DFT results

According to r²SCAN, rock-salt ScAs [Fm-3m] has a volume of the unit cell (8 atoms) of 164.8 Å³.
At the r2SCAN+rVV10 level, La2NiSb2 [P6_3/mmc] shows a unit cell volume of 277.9 Å³ and a number of formula units Z of 2.
According to GGA-PBEsol, CdZnS2 [P3m1] has a unit cell volume of 87.72 Å³, a number of formula units Z of 1 and a volume per atom of 21.93 Å³.
According to PET-OMat-S+D3(BJ) (machine-learned potential), β-Cu2HgI4 [I-42m] has a conventional cell volume of 440.3 Å³ and a number of formula units Z of 2.
According to r²SCAN, MgCuO2 [Cmme] has a cell volume V of 149.8 Å³ and a number of formula units Z of 4.
According to GGA-PBEsol, RbBe2F5 [C2] has a volume of the conventional unit cell of 231.0 Å³ and a number of formula units Z of 2.
According to r²SCAN, Ag2CdSiTe3Se [Cm] has a volume of the unit cell (Z = 2) of 480.2 Å³.
According to SevenNet-l3i5 (machine-learned potential), Ba4Mg3ZnGe4 [I-42m] has a volume of the conventional unit cell of 702.9 Å³ and a number of formula units Z of 2.
According to vdW-DF2, SiCl4 [I-43m] has a volume of the unit cell of 329.9 Å³ and a number of atoms in the cell of 10.
At the r²SCAN level, ScRuGe [P-62m] shows a unit cell volume (Z = 3) of 145.0 Å³.
According to optB88-vdW, Pd5AgS [P4/mmm] has a volume of the unit cell of 112.5 Å³ and a number of atoms in the cell of 7.
According to r2SCAN+rVV10, CoMn3Te4 [P-42m] has a unit cell volume of 224.5 Å³ and a number of formula units Z of 1.
At the r2SCAN+U level, AuCrTiMoO6 [Pmmm] shows a conventional cell volume of 129.2 Å³ and a number of atoms in the cell of 10.
At the r2SCAN+U level, ZnNiPtO4 [Imma] shows a unit cell volume of 307.2 Å³, a number of formula units Z of 4 and a volume per atom of 10.97 Å³.
According to r2SCAN+rVV10, Mo3Se3S [R-3] has a conventional cell volume (hexagonal axes, Z = 6) of 882.8 Å³.
At the r²SCAN level, NiBi3 [Pnma] shows a volume of the conventional unit cell of 441.6 Å³, a number of formula units Z of 4 and a volume per atom of 27.60 Å³.
At the GGA-PBEsol level, Zr4CP4 [I4/mmm] shows a cell volume of 424.8 Å³ and a number of formula units Z of 2.
At the GGA-PBE level, ScY2AlO6 [R3] shows a conventional cell volume (hexagonal axes) of 370.6 Å³ and a number of atoms in the cell of 30.
According to r²SCAN, GdAlO2 [P4/mmm] has a unit cell volume of 48.60 Å³, a number of atoms in the cell of 4 and a volume per atom of 12.15 Å³.
At the GGA-PBEsol level, YSeS [P4/nmm] shows a cell volume (6 atoms) of 123.1 Å³.
According to PET-OMat (a learned potential that was trained on PBE), at its own relaxed structure and not DFT's, B11 TiAu [P4/nmm] has a unit cell volume of 68.48 Å³ and a number of atoms in the cell of 4.
According to r²SCAN, Mg2HgZn2Se5 [I-4m2] has a cell volume V of 507.9 Å³ and a number of formula units Z of 2.
According to GGA-PBEsol, SnCd2STe2 [P-3m1] has a cell volume V of 153.9 Å³ and a number of atoms in the cell of 6.
According to DFT-LDA, Ag2Au [P-3m1] has a cell volume of 48.57 Å³ and a number of formula units Z of 1.